Computed values

When monoclinic bismuth trioxide is calculated with r2SCAN+rVV10 (remark: without LO-TO splitting), the highest optical phonon frequency at Γ is 541 1/cm.

We ran r2SCAN+rVV10 with independent particles and HSE06's gap on TiNa₄Se₄ (Pnma, No. 62) and found that its IPA optical dielectric constant is 4.78, its ν_d is 8.1, its difference in optical absorption threshold between polarizations is 0.08 eV, its theoretical maximum solar cell efficiency for a film 500 nm thick is 2.9 % and its abs. coeff. (589 nm) is 0.00 per μm.

When La₂NiMnO₆ (lanthanum nickel manganese oxide) (I4/m, No. 87) is calculated with r2SCAN+U, the effective mass of electrons is 1.15 m0.

When Ru₃NbY₂ (P6₃/mmc, No. 194) is calculated with r2SCAN, the E_form is -0.37 eV per atom.

When Zr3TiC4 (Pm-3m) is calculated with WC, the DOS within ~0.4 eV of E_F is 0.168 states/eV per atom.

We ran LDA on ZrPtGe (F-43m) (+2% biaxial strain in the (111) plane) and found that its calculated bandgap is 1.00 eV.

When CO₂ (carbon dioxide) (Pa-3, No. 205) is calculated with HSE06, the calculated bandgap is 8.63 eV.

When ordered Hf₀.₅Zr₀.₅O₂ (P2₁/c, No. 14) is calculated with r2SCAN, the calculated Kane energy E_P of the lowest direct interband transition is 0.00 eV.